First-principles data

CsYScI₆ (#5) | r2SCAN+rVV10 | Néel point: 4.5 K | mean-field transition temperature TMF: 10 K | Weiss temperature: -10 K | total magnon bandwidth W_mag: 5.4 meV | max. magnon speed: 5.2 km s⁻¹